DFT-PBEsol run on cubic perovskite MgTiO3 finished: unit cell volume (Z = 1) = 54.81 Å³, volume per atom = 10.96 Å³
GFN1-xTB (tight binding) run on simple cubic Sn finished: unit cell volume (1 atom) = 24.38 Å³